First-principles data

1. NaLi2BP2O8 in P-1, #2: DFT (r2SCAN) high-frequency dielectric constant ε_∞ 2.42, ionic dielectric constant 3.45, refr. index 1.56, linear birefringence 0.036, sub-bandgap reflectance 0.047, electronic polarizability 11.3 Å³ per formula unit
2. BaGa(BO3)F2 in P63/m, #176, calculated at 300 K: DFT (r2SCAN) third-order force as a percentage of the second-order force for classical thermal displacements 16, 100 × τ_4ph⁻¹/τ_total⁻¹ for heat-carrying modes 11, coherences' conductivity κ_C as a percentage of total lattice thermal conductivity 10
3. Sr2MnZn2As2O2 in I4/mmm, #139: r²SCAN + spin-orbit coupling magnetocrystalline anisotropy constant -0.13 MJ/m³, magnetocrystalline energy -0.13 meV per magnetic atom
4. ordered Hf0.5Zr0.5O2 in Cmmm, #65, point defect Ge_Zr: DD-RSH-CAM emission FWHM at 300 K for electron capture in charge state +1 0.78 eV
5. Ba3V2O8 in R-3m, O vacancy, site 6c at 0 0 0.33: r²SCAN with HSE06 band edges (remark: further charges may be stable) number of singly occupied orbitals in the +2 charge state 0.00, number of singly occupied orbitals in the +1 charge state 1, number of singly occupied orbitals in the 0 charge state 0.00
6. Y3Ge6N11 in P4bm, #100: DFT (r2SCAN) powder SHG coefficient 4.40 pm/V, largest second-harmonic generation d coefficient for all-parallel polarisations 6.01 pm/V, nonlinear optical Miller delta δ_M 0.053 pm/V
7. Co2Ni6Rh in C2/m, #12: DFT (r2SCAN) magnetization 1.09 T, spin polarization ratio at the Fermi level -72 %
8. BiScSe2 in R-3m: r²SCAN+rVV10 electric field gradient (EFG) V_zz at bismuth nuclei 64.5 ×10²¹ V/m², η_Q(Bi) 0.00, Bi quadrupolar coupling constant C_Q (absolute value) 659 MHz, position of the highest-frequency peak in the bismuth NQR spectrum 110 MHz, electric field gradient (EFG) V_zz at scandium nuclei -1.02 ×10²¹ V/m², η_Q(Sc) 0.00
9. ZnPd3O6 in Cmmm, #65: DFT (r2SCAN) elastic modulus c11 333 GPa, elastic modulus c12 146 GPa, elastic modulus c13 123 GPa, elastic modulus c22 358 GPa, elastic modulus c23 144 GPa, elastic modulus c33 312 GPa
10. Cu3PS4 in P-43m: DFT (r2SCAN) λ at the reflectance dip 680 nm, reflectance at the dip 26 %
11. AgInSn in Cm, #8: DFT (r2SCAN) worst-axis ρ_0λ 26.9 ×10⁻¹⁶ Ω m²
12. ErCuO2 in P2/c, #13: r²SCAN+U modulus of rigidity (G) 50 GPa, Young's modulus E 133 GPa
13. Ca6AuSb2 in P-62m: r²SCAN+rVV10 CIELAB lightness L* 64, a* coordinate in CIELAB color space 8, colour coordinate b* 11, C* 13
14. Sr2PN3 in Cmcm, #63: DFT (r2SCAN) electron occupation of the 3p subshell per phosphorus atom 1.3, band center ε_3p − E_VBM of occupied P states -6.15 eV, electron occupation of the 2p subshell per nitrogen atom 4.6, band center ε_2p − E_VBM of occupied N states -2.70 eV
15. PrPd2Al in Pnma, #62: DFT (r2SCAN) ω_p 2.86 eV, root-mean-square Fermi velocity 3.60 ×10⁵ m/s, figure of merit ρ_0λ 23.2 ×10⁻¹⁶ Ω m², lowest plasma frequency ω_p 2.71 eV, largest principal plasma frequency 3.10 eV, ρ × λ (best axis) 20.1 ×10⁻¹⁶ Ω m²
16. HfMn4P2 in P42/mnm, #136: DFT (r2SCAN) electric field gradient (EFG) V_zz at hafnium nuclei 4.57 ×10²¹ V/m², η_Q(Hf) 0.16, Hf quadrupolar coupling constant C_Q (absolute value) 372 MHz, position of the highest-frequency peak in the hafnium NQR spectrum 79.5 MHz, electric field gradient (EFG) V_zz at manganese nuclei -3.29 ×10²¹ V/m², η_Q(Mn) 0.16
17. metallic lithium (Li) in Im-3m, #229: vdW-DF2 (remark: from a calculation that gave no moduli) second-order elastic constant C44 11.1 GPa, second-order elastic constant C66 11.1 GPa [experiment: C44 = 10.8 GPa (bcc, single crystal, 78 K, adiabatic)]
18. FeGa2TeO8 in Cmmm, #65: hybrid DFT (HSE06) calculated energy band gap 0.57 eV
19. LaNiGa2Al4 in P4/mmm, #123: DFT (r2SCAN) modulus of rigidity (G) 69.8 GPa, Young's modulus E 169 GPa, lateral contraction ratio ν 0.21, volumetric mass density 5.14 g cm⁻³, bulk modulus 96.6 GPa, universal anisotropy 0.05
20. K2HgCl4·H2O in Pbam, #55: DFT (r2SCAN) maximum phonon frequency 3635 cm^-1, highest zone-center longitudinal optical phonon frequency 3635 cm^-1, average phonon frequency ⟨ω⟩ 449 cm^-1, Debye temperature from the mean lattice vibrational frequency 860 K, widest phononic band gap 1914 cm^-1, ZPE 83.4 meV per atom
21. film of orthorhombic BaAu2P4(011) on hexagonal WSe2(0001): r²SCAN+rVV10 work of separation W_sep 0.344 J/m^2, smallest cross-interface atomic separation 3.09 Å, interface dipole 0.468 eV
22. Y5Sc4 in I4/mmm, #139: DFT (r2SCAN) magnetization 0.086 T, spin polarization ratio at the Fermi level -14 %
23. CaCe3V4O16 in P-4m2, #115: r²SCAN+U distance between the nearest vanadium and oxygen atoms 1.69 Å, distance between the nearest cerium and oxygen atoms 2.36 Å, distance between the nearest calcium and oxygen atoms 2.40 Å
24. MgPtSn in F-43m, #216: DFT (r2SCAN) density of states within about 0.2 eV of the Fermi energy 0.411 states/eV per atom, mean carrier speed at the Fermi energy 10.03 10⁵ m/s, Drude plasma energy ħω_p averaged over directions 7.357 eV, direction-averaged ρλ 9.488 10⁻¹⁶ Ω m²